DFT-PBE predicts that BiPb₂ (space group P6/mmm) has a cell volume (Z = 1) of 95.46 Å³ and a volume per atom of 31.82 Å³.

PET-OMat-S (machine-learned potential) predicts that Si2GeN4 (space group P21/m) has a cell volume of 158.0 Å³, a number of atoms in the cell of 14 and a volume per atom of 11.28 Å³.